crystal, space group, functional, remark, bulk/shear modulus ratio, longitudinal speed of sound [km/s], transverse sound velocity [km/s], Debye sound velocity vD [km/s], θ_Debye [K], minimum lattice contribution to the thermal conductivity [W/m-K], experiment
BaCa₆O(AsO₄)₄, R3̄m, r2SCAN, -, 2.34, 5.99, 3.13, 3.50, 432, 1.2, -
Pd₇P₂Te, I4/mmm, r2SCAN, "metallic, and in good metals electrons carry most of the heat", 5.43, 4.42, 1.70, 1.93, 228, 0.69, -
Sc₄NiRh₂Zn, R3̄m, r2SCAN, "metallic, and in good metals electrons carry most of the heat", 2.57, 5.41, 2.74, 3.07, 357, 0.92, -
NiPt₂Zn₄, R3̄m, r2SCAN, "metallic, and in good metals electrons carry most of the heat", 6.06, 3.97, 1.46, 1.66, 202, 0.64, -
K₂VO(P₂O₇), P4bm, r2SCAN+U, -, 1.67, 5.93, 3.42, 3.79, 466, 1.2, -
Mg2TaN3, C2/m, r2SCAN, -, 1.34, 7.42, 4.54, 5.01, 684, 1.9, -
Mg₄Ni₇Ge₆, Im3̄m, r2SCAN, "metallic, and in good metals electrons carry most of the heat", 1.56, 5.81, 3.41, 3.78, 469, 1.2, -
WMo₂, P3̄m1, r2SCAN, "metallic, and in good metals electrons carry most of the heat", 2.09, 5.98, 3.23, 3.61, 429, 1.1, -
BaSr₂PdO₅, Immm, r2SCAN, -, 1.85, 5.64, 3.16, 3.52, 422, 1.1, -
YSc₃C₂Se₂, P3m1, r2SCAN, -, 1.44, 6.82, 4.10, 4.53, 521, 1.2, -
Mg₄Rh₂PtAu, R3̄m, r2SCAN, "metallic, and in good metals electrons carry most of the heat", 1.88, 4.76, 2.66, 2.96, 355, 0.91, -
Mg₆PdPt, R3̄m, r2SCAN, "metallic, and in good metals electrons carry most of the heat", 2.59, 4.64, 2.34, 2.63, 301, 0.77, -
Ti₂Cr₄Al₃C₃, C2/c, r2SCAN, "metallic, and in good metals electrons carry most of the heat", 1.27, 8.14, 5.04, 5.56, 723, 1.9, -
BaZn2Sn2, I4/mmm, r2SCAN, "metallic, and in good metals electrons carry most of the heat", 1.88, 3.61, 2.01, 2.24, 226, 0.49, -
Eu₂PBr, R3̄m, r2SCAN+rVV10, -, 1.41, 3.48, 2.10, 2.33, 227, 0.46, -
InB3O6, Ibam, r2SCAN, -, 2.66, 7.45, 3.73, 4.18, 593, 1.9, -
NaSrFeF6, P212121, r2SCAN+U, -, 2.31, 4.31, 2.25, 2.52, 309, 0.83, -
C₈H₈Cl₂CuN₄O₈, C2/c, r2SCAN+rVV10, -, 2.09, 4.76, 2.57, 2.87, 393, 1.2, -
Ag3Al, Pmmn, r2SCAN, "metallic, and in good metals electrons carry most of the heat", 4.55, 4.01, 1.65, 1.87, 218, 0.62, -
Pd₂Zn₂In, P4/mbm, r2SCAN, "metallic, and in good metals electrons carry most of the heat", 3.57, 4.16, 1.88, 2.12, 250, 0.69, -
KYF4, P31, r2SCAN, -, 2.09, 5.07, 2.74, 3.06, 361, 0.92, -
Sc₂NiPt, P4/mmm, r2SCAN, "metallic, and in good metals electrons carry most of the heat", 2.81, 4.82, 2.37, 2.66, 309, 0.81, -
YCoC, P4₂/mmc, r2SCAN, "metallic, and in good metals electrons carry most of the heat", 1.99, 6.26, 3.43, 3.83, 459, 1.2, -
CdBeSe₂, Pmc2₁, r2SCAN, -, 2.28, 4.37, 2.30, 2.57, 272, 0.63, -
NbMn₃Pt₁₂, P4/mmm, r2SCAN, "metallic, and in good metals electrons carry most of the heat", 2.50, 4.50, 2.30, 2.57, 310, 0.83, -
Ba₂Au₃GaSb₄, P4̄m2, r2SCAN+rVV10, "metallic, and in good metals electrons carry most of the heat", 3.23, 3.25, 1.52, 1.71, 170, 0.39, -
Rb, I4/mmm, r2SCAN, "metallic, and in good metals electrons carry most of the heat", 2.87, 1.61, 0.78, 0.88, 58, 0.09, "Rb (Im-3m): longitudinal speed of sound = 1.43 km/s (298 K), Debye temperature = 55 K (approximate value); Rb (bcc, Im-3m): transverse speed of sound = 770 m/s"
TiHg₂Cd, P4/mmm, r2SCAN, "metallic, and in good metals electrons carry most of the heat", 2.61, 3.19, 1.61, 1.80, 197, 0.48, -
Tc₂P₃, C2/m, r2SCAN, "metallic, and in good metals electrons carry most of the heat", 1.38, 7.58, 4.60, 5.08, 622, 1.6, -
SrY(BO₃)₂, R3̄, r2SCAN, "metallic, and in good metals electrons carry most of the heat", 2.69, 6.08, 3.03, 3.40, 428, 1.2, -
Sc₂CuAs, P2₁/m, r2SCAN, "metallic, and in good metals electrons carry most of the heat", 1.73, 5.82, 3.32, 3.69, 417, 1.0, -
Ir3GeB, P21/m, r2SCAN, "metallic, and in good metals electrons carry most of the heat", 3.04, 4.84, 2.32, 2.60, 329, 0.95, -